Within HSE06 hybrid DFT, a nearest-neighbor Ga_Zn–Na_Zn pair in wurtzite ZnO (#186) (remark: a level of Na_Zn may be missing) is found to have an association energy (isolated defects minus complex) for Fermi level at the valence band maximum of 0.56 eV, an association energy (isolated defects minus complex) for Fermi level in the middle of the gap of 0.56 eV, an association energy (isolated defects minus complex) for Fermi level at the conduction band minimum of 0.56 eV and an association energy (isolated defects minus complex) for neutral defects of 3.09 eV. Fe3CoB2 (#42) was studied in HSEsol, where its atomic volume equals 9.1 Å³/atom. Within r2SCAN+rVV10, Ag3NbTe2Se2 (#35) (at T = 300 K) is found to have a median phonon mean free path for heat conduction of 68 nm, a median speed of heat-carrying phonons of 1.2 km/s and a median phonon scattering time for heat-carrying modes of 46 ps. Within r2SCAN meta-GGA, MgNiRuP2 (#119) is found to have a calculated band gap Eg of 0.00 eV. Within PET-OMat-S (machine-learned potential), TaPd2Ni (P4/mmm) (-3.6% biaxial strain in the (001) plane) is found to have a lowest zone-centre optic mode frequency (negative when imaginary) of 81.77 cm-1. PtTaS2Se2 (#12) was studied in LAK (remark: doubtful: it includes the strain energy of another functional's geometry), where its formation energy from the elements equals -0.63 eV per atom. Within LDA+SOC, Cs2NaIrCl6 (#164) is found to have a calculated lowest direct bandgap of 1.685 eV. SrMo2O2(P2O7)2 (#14) was studied in r2SCAN+U, where its C46 equals 14.9 GPa. NaAmNb4O12 (I4/mmm) was studied in r2SCAN meta-GGA, where its unsigned quadrupole coupling constant (QCC) of Nb equals 31.4 MHz and its highest Nb NQR frequency equals 5.02 MHz. Cs2HgMnCl6 (#225) was studied in r2SCAN+U+rVV10, where its mean-field ordering temperature equals 44 K, its θCW equals -132 K, its magnon band width equals 9.1 meV and its maximum magnon velocity v_max equals 7.1 km/s. a Cu6Sn5(001)/Bi2Sn2O7(110) stack was studied in r2SCAN+rVV10 with HSE06 band edges (remark: this method failed a lab check: a barrier's change between two metals on one substrate), where its hole barrier height equals 3.05 eV. RhSi (#194) was studied in r2SCAN meta-GGA, where its rigidity modulus equals 62 GPa and its Young modulus equals 169 GPa.